Task: estimate the r2SCAN+rVV10 result for Re(PO4)F in P-1.
Answer: conventional cell volume (14 atoms) 174.3 Å³